GeBiSbSe4 [I-4m2] by PW91 → unit-cell volume 400.1 Å³, number of atoms in the cell 14
L12 Ni3Sn by PET-OMat-S (machine-learned potential) → unit-cell volume 51.61 Å³, number of formula units Z 1
PbZn3Se3Te [R3m, No. 160] by PET-OMAD-S (machine-learned potential) → unit-cell volume (hexagonal axes) 650.1 Å³, number of formula units Z 3
magnesium cadmium telluride (MgCd3Te4) [Pm-3m, No. 221] by TM → unit-cell volume 214.8 Å³, number of formula units Z 1, volume per atom 26.85 Å³
Mg2Sn2S3Se [Pm] by MACE-MPA-0 (machine-learned potential) → unit-cell volume 179.5 Å³, number of formula units Z 1
tin silicide (SnSi7) [P-43m, No. 215] by r2SCAN meta-GGA → unit-cell volume 173.5 Å³, number of formula units Z 1
CuAu-ordered CuAlS2 by PET-OMat-S (machine-learned potential) → unit-cell volume 74.66 Å³, number of atoms in the cell 4
gallium aluminum selenide (GaAlSe3) [Cm, No. 8] by GGA-PBEsol → unit-cell volume (Z = 4) 442.5 Å³, volume per atom 22.13 Å³
RhPdIn2 [Fm-3m] by r²SCAN+rVV10 → unit-cell volume 267.5 Å³, number of atoms in the cell 16
C20H28MgNa2O26 [C2/m] by r²SCAN+rVV10 → unit-cell volume 1417 Å³, number of formula units Z 2
Sr2BiFeO5 [Cmc21] by r²SCAN+U → unit-cell volume 564.8 Å³, number of formula units Z 4
Fe2Co3Sn [P-3m1] by MACE-MPA-0 (machine-learned potential) → unit-cell volume (12 atoms) 152.9 Å³
CoFe [C2/m] by GGA-PBE → unit-cell volume 138.2 Å³, number of formula units Z 6
Pt-Au compound Pt3Au [C2/c, No. 15] by PET-OMAD-S (machine-learned potential) → unit-cell volume (16 atoms) 247.4 Å³, volume per atom 15.47 Å³
As2Al2N3P [Pmm2, No. 25] by r2SCAN meta-GGA → unit-cell volume (Z = 1) 113.9 Å³
ordered In0.5Ga0.5N [R3m, No. 160] by GFN1-xTB (tight binding) → unit-cell volume (hexagonal axes, 12 atoms) 179.3 Å³, volume per atom 14.94 Å³
BaAlSi [P-6m2] by r2SCAN meta-GGA → unit-cell volume 83.67 Å³, number of atoms in the cell 3, volume per atom 27.89 Å³
silver zirconium selenide (Ag4ZrSe4) [I-42m, No. 121] by r²SCAN+rVV10 → unit-cell volume (18 atoms) 459.7 Å³
In3AsS3 [Cm] by GGA-PBEsol → unit-cell volume 385.0 Å³, number of formula units Z 2, volume per atom 27.50 Å³
Sc-Rh-In compound ScRhIn5 [P4/mmm, No. 123] by r²SCAN+D3(BJ)-ATM → unit-cell volume (Z = 1) 150.5 Å³
Lu-Mn-Ru compound LuMnRu2 [Fm-3m, No. 225] by r2SCAN meta-GGA → unit-cell volume (Z = 4) 252.6 Å³
Y6Sc2CN [P4/mmm, No. 123] by SevenNet-0 (machine-learned potential) → unit-cell volume (10 atoms) 244.4 Å³
ordered ScGa0.5Al0.5 [Cmmm, No. 65] by MACE-MPA-0 (machine-learned potential) → unit-cell volume 153.2 Å³, number of atoms in the cell 8
W-Ir-Al compound WIr5Al4 [P4/mmm, No. 123] by PET-OMAD-S (machine-learned potential) → unit-cell volume (Z = 1) 136.4 Å³, volume per atom 13.64 Å³